Simulation summary

According to r2SCAN, AsCl5 [Pmmn] has a volume of the conventional unit cell (12 atoms) of 359.5 Å³. According to PET-OMAD-S (machine-learned potential), TiHfSiGe [Cmm2] has a volume of the conventional unit cell of 131.0 Å³ and a number of formula units Z of 2. According to PBEsol, BGa₂P₃ [P3m1, #156] has a volume of the conventional unit cell of 102.9 Å³, a number of atoms in the cell of 6 and a volume per atom of 17.15 Å³. At the r2SCAN level, HLa₂LiO₃ [Immm, #71] shows a volume of the conventional unit cell (Z = 2) of 173.2 Å³ and a volume per atom of 12.37 Å³. At the PET-MAD-S 1.6 (machine-learned potential) level, Al₆As₂PSb₃ [P3m1, #156] shows a volume of the conventional unit cell (Z = 1) of 308.4 Å³. At the PBE level, Fe₃NiW₂ [P6₃/mmc, #194] shows a volume of the conventional unit cell of 148.3 Å³ and a number of atoms in the cell of 12. At the r²SCAN+rVV10 level, Ge₄KSb₂Te₂Zr₄ [I4/mmm, #139] shows a volume of the conventional unit cell of 593.6 Å³ and a number of atoms in the cell of 26. According to r²SCAN+rVV10, Mg₂SeTe [I-42d, #122] has a volume of the conventional unit cell of 471.8 Å³ and a number of atoms in the cell of 16. At the r²SCANh level, Al₃AsInP₃ [P3m1, #156] shows a volume of the conventional unit cell of 177.5 Å³, a number of atoms in the cell of 8 and a volume per atom of 22.19 Å³. According to r²SCAN+D3(BJ), MgO₅Zn₄ [Immm, #71] has a volume of the conventional unit cell of 190.4 Å³ and a number of atoms in the cell of 20. According to r2SCAN, Au6Sn5 [C2/c] has a volume of the conventional unit cell (Z = 4) of 997.5 Å³ and a volume per atom of 22.67 Å³. According to r2SCAN, As₂Ba₃Ir₃NiRu₂Sb₄ [C2, #5] has a volume of the conventional unit cell (30 atoms) of 712.7 Å³. At the PBEsol level, BiLaO₆Pb₂ [R-3, #148] shows a volume of the conventional unit cell (hexagonal axes, 30 atoms) of 492.4 Å³. According to r²SCAN+D3(BJ), AlGaS₂Se [Cmc2₁, #36] has a volume of the conventional unit cell of 410.3 Å³ and a number of formula units Z of 4. According to PBEsol, CdPb₃Te₄ [I4/mmm, #139] has a volume of the conventional unit cell (Z = 4) of 1020 Å³. At the EAM (force field) level, AuCu₂ [P-3m1, #164] shows a volume of the conventional unit cell (3 atoms) of 41.83 Å³ and a volume per atom of 13.94 Å³.